We ran r2SCAN on orthorhombic lead germanide PbGe11 [C222] and found that its D_calc is 5.763 g/cm3, its ⟨dNN⟩ is 2.484 Å, its a-axis length is 5.782 Å, its cell length b is 17.34 Å, its c-axis lattice parameter is 5.782 Å and its average nearest-neighbor distance at the 4-coordinate Pb site is 2.653 Å. We ran r2SCAN+U on trigonal ScCrTeO6 [P321] and found that its D_calc is 5.30 g/cm3 and its formation energy with respect to competing phases is 7 meV atom⁻¹. We ran r2SCAN on rhombohedral LuCuOS [R-3m] and found that its D_calc is 8.080 g/cm3, its ⟨dNN⟩ is 2.282 Å, its a-axis length is 3.734 Å, its c-axis lattice parameter is 29.26 Å and its average nearest-neighbor distance at the 4-coordinate Lu site is 2.228 Å. When ScRuSi [Pnma] is calculated with PBEsol, the D_calc is 6.15 g/cm3, the formation energy with respect to competing phases is 38 meV atom⁻¹ and the electronic density of states at the Fermi level N(EF) is 0.84 per eV per atom. When amorphous Zr61Ti39 is calculated with r2SCAN (remark: a learned potential made the glass), the material density is 5.886 g/cm3, the mean coordination number ⟨r⟩ is 12.14, the average bond length d_avg is 3.092 Å and the energy of formation ΔEf is 0.136 eV per atom. When orthorhombic manganese iron oxide Mn2FeO5 [Cmcm] is calculated with r2SCAN+U, the D_calc is 4.63 g/cm3, the formation energy with respect to competing phases is 54 meV atom⁻¹ and the electronic density of states at the Fermi level N(EF) is 0.13 per eV per atom. We ran r2SCAN+rVV10 on Mg2Be(CN2)3 [Pc] and found that its D_calc is 2.42 g/cm3, its formation energy with respect to competing phases is 52 meV atom⁻¹ and its cohesive energy is 5.64 eV per atom. When CoOCl [Pmmn] is calculated with r2SCAN+U+rVV10, the D_calc is 3.92 g/cm3 and the formation energy with respect to competing phases is 104 meV atom⁻¹. We ran r2SCAN on V-phase Sc2AlSi2 and found that its D_calc is 3.32 g/cm3, its cohesive energy is 4.94 eV per atom and its electronic density of states at the Fermi level N(EF) is 0.306 per eV per atom. We ran r2SCAN on tetragonal ordered CdS0.5Se0.5 [I-42d] and found that its D_calc is 5.140 g/cm3, its ⟨dNN⟩ is 2.578 Å, its a-axis length is 6.011 Å, its c-axis lattice parameter is 12.01 Å and its shortest Cd–X distance (X any atom) is 2.553 Å. We ran r2SCAN on amorphous Ni69Si19Mg12 (remark: a learned potential made the glass) and found that its material density is 6.971 g/cm3, its mean coordination number ⟨r⟩ is 12.07, its average bond length d_avg is 2.531 Å and its energy of formation ΔEf is -0.267 eV per atom. When tetragonal Sc4As2O [I4/mmm] is calculated with r2SCAN, the D_calc is 4.64 g/cm3, the formation energy with respect to competing phases is 134 meV atom⁻¹, the cohesive energy is 5.26 eV per atom and the electronic density of states at the Fermi level N(EF) is 0.55 per eV per atom. We ran r2SCAN on TaPd17Zn7Al7 [F-43m] and found that its D_calc is 9.54 g/cm3, its formation energy with respect to competing phases is 55 meV atom⁻¹, its cohesive energy is 4.21 eV per atom and its electronic density of states at the Fermi level N(EF) is 0.28 per eV per atom. When triclinic nickel molybdenum telluride NiMo3Te4 [P-1] is calculated with r2SCAN+rVV10, the D_calc is 7.77 g/cm3, the formation energy with respect to competing phases is 31 meV atom⁻¹, the cohesive energy is 4.35 eV per atom and the electronic density of states at the Fermi level N(EF) is 0.35 per eV per atom. When rhombohedral Hf2SiSe2 [R-3m] is calculated with r2SCAN+rVV10, the D_calc is 8.05 g/cm3, the formation energy with respect to competing phases is 141 meV atom⁻¹, the cohesive energy is 5.86 eV per atom and the electronic density of states at the Fermi level N(EF) is 0.22 per eV per atom. When amorphous Ca40Zr40Cu20 is calculated with r2SCAN (remark: a learned potential made the glass; the alloy has partly unmixed), the material density is 3.88 g/cm3.